First-principles data

Q: What does DFT-HSE06 give for In4N3As (space group Pmm2)?
A: The softest optical mode frequency at q = 0 (negative if unstable) is 64.87 cm-1.

Task: estimate the SevenNet-0 (machine-learned potential) result for Ba$_{2}$MgTe$_{2}$I$_{2}$ (space group I4/mmm).
Answer: softest optical mode frequency at q = 0 (negative if unstable) -27.74 cm-1

Q: What does optB88-vdW give for BaPtPb$_{3}$ (space group I4mm)?
A: The softest optical mode frequency at q = 0 (negative if unstable) is 29.22 cm-1.

Q: What does MACE-MPA-0 (machine-learned potential) give for Zn5S3SeTe (space group R3m)?
A: The softest optical mode frequency at q = 0 (negative if unstable) is 32.56 cm-1.

Task: estimate the DFT-r2SCAN result for zirconium silicate (ZrSiO$_{4}$) (space group P4/nbm).
Answer: softest optical mode frequency at q = 0 (negative if unstable) 166.1 cm-1, mean κ$_{lat}$ (T = 300 K) 15.89 W m-1 K-1, 300 K lattice thermal conductivity (LTC) transverse to the c axis 14.02 W m-1 K-1, c-axis κ$_{lat}$ at 300 K 19.62 W m-1 K-1 and isotopically pure lattice thermal conductivity κ$_{pure}$ at 300 K, averaged over x, y and z 16.27 W m-1 K-1
Measurements on ZrSiO4 (zircon, I41/amd) find a thermal conductivity of 5.02 W/(m K) (ceramic, 298 K), a thermal conductivity of 0.0401 W/(cm K) (single crystal, in the basal plane, 318.7 K, natural crystal with some impurity) and a thermal conductivity of 4.8 W/(m K) (along c, 298 K).

Q: What does Tersoff (force field) give for Si5C3 (space group R3m) (+1% uniaxial strain along [0001])?
A: The softest optical mode frequency at q = 0 (negative if unstable) is 128.8 cm-1.

Task: estimate the SevenNet-0 (machine-learned potential) result for La$_{4}$AsTe$_{7}$ (space group P-4m2).
Answer: softest optical mode frequency at q = 0 (negative if unstable) -53.96 cm-1

Task: estimate the r2SCAN+D3(BJ) result for Te4Sb3AsBr4 (space group Cm).
Answer: softest optical mode frequency at q = 0 (negative if unstable) 35.44 cm-1

Q: What does r2SCAN+D3(BJ) give for Pt$_{3}$SeS$_{3}$Te$_{2}$ (space group P3m1) (-1.2% biaxial strain in the (0001) plane)?
A: The softest optical mode frequency at q = 0 (negative if unstable) is 26.90 cm-1.

Task: estimate the PET-OMAD-S (machine-learned potential) result for ScHfN (space group P-6m2).
Answer: softest optical mode frequency at q = 0 (negative if unstable) 44.88 cm-1

Q: What does DFT-r2SCAN give for Bi3FeO (space group Pm-3m) (on the lattice of Bi3GaO) (remark: doubtful)?
A: The softest optical mode frequency at q = 0 (negative if unstable) is -90.83 cm-1.

Q: What does DFT-PBEsol give for InScGaB$_{2}$N$_{5}$ (space group Cm)?
A: The softest optical mode frequency at q = 0 (negative if unstable) is -123.9 cm-1, the one-third of the trace of the high-frequency dielectric tensor is 7.224 and the orientationally averaged refractive index in the long-wavelength limit is 2.688.

Task: estimate the DFT-PBEsol result for Cd$_{3}$Hg$_{2}$Se$_{5}$ (space group R3m) (+1% biaxial strain in the (10-10) plane, other dimensions held).
Answer: softest optical mode frequency at q = 0 (negative if unstable) 18.96 cm-1

Q: What does PET-OMAD-S (machine-learned potential) give for Sc$_{2}$RuPt (space group P4/mmm) (+2% biaxial strain in the (100) plane)?
A: The softest optical mode frequency at q = 0 (negative if unstable) is 114.3 cm-1.

Q: What does DFT-r2SCAN give for MgCdPbZnSe$_{4}$ (space group I-4) (+2% uniaxial strain along [110], other dimensions held)?
A: The softest optical mode frequency at q = 0 (negative if unstable) is 44.82 cm-1, the one-third of the trace of the high-frequency dielectric tensor is 6.272 and the orientationally averaged refractive index in the long-wavelength limit is 2.504.

Q: What does DFT-PBEsol give for MnRh (space group Pm-3m) (+0.8% biaxial strain in the (110) plane)?
A: The softest optical mode frequency at q = 0 (negative if unstable) is 220.7 cm-1.

Q: What does PET-OMat-S (machine-learned potential) give for Zr$_{2}$PdAu (space group Fm-3m)?
A: The softest optical mode frequency at q = 0 (negative if unstable) is 43.47 cm-1.

Q: What does DFT-PBEsol give for InGa$_{3}$N$_{4}$ (space group R3m) (+2.25% shear strain between [1-100] and [11-20])?
A: The softest optical mode frequency at q = 0 (negative if unstable) is 73.54 cm-1.

Task: estimate the PET-OMAD-S (machine-learned potential) result for Ga$_{2}$Al$_{2}$P$_{3}$As (space group P3m1).
Answer: softest optical mode frequency at q = 0 (negative if unstable) 51.65 cm-1

Q: What does PET-OMAD-S (machine-learned potential) give for Sc$_{2}$Ni$_{2}$Se$_{7}$ (space group Fd-3m)?
A: The softest optical mode frequency at q = 0 (negative if unstable) is 50.72 cm-1.

Q: What does HSEsol give for Co$_{2}$InGe$_{2}$ (space group P-3m1)?
A: The softest optical mode frequency at q = 0 (negative if unstable) is 94.93 cm-1.

Q: What does SevenNet-l3i5 (machine-learned potential) give for AlB2-type zirconium diboride (-1.6% uniaxial strain along [1-100])?
A: The softest optical mode frequency at q = 0 (negative if unstable) is 343.6 cm-1.

Task: estimate the MACE-MPA-0 (machine-learned potential) result for TiPtAuZn (space group I-4m2) (remark: doubtful: it relaxed to a cell whose proportions differ from the given one's by over 8%).
Answer: softest optical mode frequency at q = 0 (negative if unstable) 58.15 cm-1

Task: estimate the DFT-PBEsol result for CsRbHOF (space group Cm).
Answer: softest optical mode frequency at q = 0 (negative if unstable) 46.15 cm-1, one-third of the trace of the high-frequency dielectric tensor 2.339 and orientationally averaged refractive index in the long-wavelength limit 1.529